Task: estimate the HSE result for the B_Si–Ga_Si pair in c-silicon (remark: shallow levels aren't counted).
Answer: highest stable charge state q_max 0 e and lower limit of the stable charge-state range -2 e